DFT results

Crystal & Symmetry & System & lab value & Functional & Remark & Energy of formation [eV per atom] \\
\hline
MgTi$_4$N$_5$ & Immm & - & - & r2SCAN+rVV10 & - & -1.88 \\
PdAuAgCu & P4mm & - & - & MS-PBEl & - & -0.09 \\
MgBe$_4$S$_2$Se$_3$ & R3m & - & - & rVV10 & doubtful: it includes the strain energy of another functional's geometry & -0.98 \\
trimagnesium dibismuthide & R-3c & - & Mg3Bi2 (P-3m1): formation enthalpy -126.8 kJ/mol & r2SCAN+rVV10 & - & -0.27 \\
Ti2NiAu & P4mm & - & - & MACE-MPA-0 (machine-learned potential) & - & -0.39 \\
Zn$_3$CdHg$_2$S$_6$ & P1 & - & - & MACE-MPA-0 (machine-learned potential) & - & -0.55 \\
ordered Mg$_{0.2}$Hg$_{0.8}$O & I4/m & - & - & DFT-LDA & doubtful: it includes the strain energy of another functional's geometry & -0.93 \\
CaNi4B & P6/mmm & - & - & r²SCAN & - & -0.28 \\
TiAgZnGa & Pmmm & - & - & PET-OMat-S (machine-learned potential) & - & -0.19 \\
CaBeNH & P3m1 & - & - & r²SCAN & - & -0.75 \\
ordered In$_{0.2}$Al$_{0.8}$P$_{0.8}$Sb$_{0.2}$ & R3m & - & - & HSE & doubtful: it includes the strain energy of another functional's geometry & -0.52 \\
Ba2PdO3 & Immm & - & - & r²SCAN & - & -2.20 \\
Zr$_4$In$_3$ & P6/mmm & - & - & optB88-vdW & - & -0.26 \\
AgTa$_2$Te$_4$ & C2/m & no spin & - & r2SCAN+rVV10 & - & -0.34 \\
C2HgN2Se2 & P21/c & - & - & vdW-DF3-opt2 & - & 0.40 \\
Tl3Cd2Cl7 & Pbam & - & - & r2SCAN+rVV10 & - & -1.31 \\
KB$_2$BiO$_6$ & R-3 & - & - & SevenNet-l3i5 (machine-learned potential) & - & -1.82 \\
Y$_4$PSe$_2$S & P2/m & - & - & r²SCAN & - & -2.11 \\
Ta$_2$MnRu & Fm-3m & - & - & DFT-LDA & - & -0.24 \\
Ba4Nb2O9 & P63/m & - & - & GGA-PBEsol & - & -2.96 \\
RhPdGe$_2$ & P2$_1$/m & - & - & r²SCAN & - & -0.51 \\
BiPtS$_3$ & Pnma & - & - & r2SCAN+rVV10 & - & -0.35 \\
NiAlNO & P4/nmm & - & - & GAM & doubtful: it includes the strain energy of another functional's geometry & -0.59 \\
Ti$_4$RuFe$_3$ & I4/mmm & I4/mmm order with 42% unlike pairs & - & PET-OMat-S (machine-learned potential) & - & -0.49 \\